DFT results

Compound	Space group	Functional	Result
Sc2CoRhGa4	Amm2	r2SCAN meta-GGA	mean Bader basin volume V$_{Bader}$ of Sc 11.3 Å^3; mean Bader basin volume V$_{Bader}$ of Co 16.1 Å^3; mean Bader basin volume V$_{Bader}$ of Rh 21.0 Å^3; mean Bader basin volume V$_{Bader}$ of Ga 17.0 Å^3
Ni$_{3}$Pd$_{2}$Pt$_{6}$	P$\bar{1}$	r2SCAN meta-GGA	mean Bader basin volume V$_{Bader}$ of Ni 10.4 Å^3; mean Bader basin volume V$_{Bader}$ of Pd 14.1 Å^3; mean Bader basin volume V$_{Bader}$ of Pt 16.1 Å^3
LiInZrBr$_{6}$	P$\bar{3}$1c	r2SCAN+rVV10	mean Bader basin volume V$_{Bader}$ of Li 3.8 Å^3; mean Bader basin volume V$_{Bader}$ of In 30.0 Å^3; mean Bader basin volume V$_{Bader}$ of Zr 12.8 Å^3; mean Bader basin volume V$_{Bader}$ of Br 38.8 Å^3
Ca$_{3}$Ta$_{2}$O$_{8}$	C2/c	r2SCAN meta-GGA	mean Bader basin volume V$_{Bader}$ of Ca 12.6 Å^3; mean Bader basin volume V$_{Bader}$ of Ta 9.4 Å^3; mean Bader basin volume V$_{Bader}$ of O 15.7 Å^3
NaTcCl$_{4}$	P$\bar{1}$	r2SCAN+rVV10	mean Bader basin volume V$_{Bader}$ of Na 9.5 Å^3; mean Bader basin volume V$_{Bader}$ of Tc 15.0 Å^3; mean Bader basin volume V$_{Bader}$ of Cl 28.9 Å^3
Ba$_{6}$AuP$_{2}$N	P2$_{1}$/c	r2SCAN+rVV10	mean Bader basin volume V$_{Bader}$ of Ba 31.5 Å^3; mean Bader basin volume V$_{Bader}$ of Au 44.8 Å^3; mean Bader basin volume V$_{Bader}$ of P 42.8 Å^3; mean Bader basin volume V$_{Bader}$ of N 20.4 Å^3
Zr$_{2}$Zn$_{7}$	R$\bar{3}$m	r2SCAN meta-GGA	mean Bader basin volume V$_{Bader}$ of Zr 16.8 Å^3; mean Bader basin volume V$_{Bader}$ of Zn 15.4 Å^3
RbNaAl$_{2}$Si$_{2}$	P4mm	r2SCAN meta-GGA	mean Bader basin volume V$_{Bader}$ of Rb 31.9 Å^3; mean Bader basin volume V$_{Bader}$ of Na 11.9 Å^3; mean Bader basin volume V$_{Bader}$ of Al 8.9 Å^3; mean Bader basin volume V$_{Bader}$ of Si 44.6 Å^3
Cd2PtBr8	C2/m	r2SCAN+rVV10	mean Bader basin volume V$_{Bader}$ of Cd 19.3 Å^3; mean Bader basin volume V$_{Bader}$ of Pt 16.2 Å^3; mean Bader basin volume V$_{Bader}$ of Br 34.2 Å^3
Fr$_{2}$RbF$_{3}$	Immm	r2SCAN meta-GGA	mean Bader basin volume V$_{Bader}$ of Fr 39.6 Å^3; mean Bader basin volume V$_{Bader}$ of Rb 27.5 Å^3; mean Bader basin volume V$_{Bader}$ of F 18.4 Å^3
Fe$_{3}$Rh$_{4}$Si	I4/mmm	r2SCAN meta-GGA	mean Bader basin volume V$_{Bader}$ of Fe 10.2 Å^3; mean Bader basin volume V$_{Bader}$ of Rh 16.0 Å^3; mean Bader basin volume V$_{Bader}$ of Si 10.4 Å^3
KFeGaF$_{6}$	C2/c	r2SCAN+U	mean Bader basin volume V$_{Bader}$ of K 20.6 Å^3; mean Bader basin volume V$_{Bader}$ of Fe 10.1 Å^3; mean Bader basin volume V$_{Bader}$ of Ga 6.5 Å^3; mean Bader basin volume V$_{Bader}$ of F 15.9 Å^3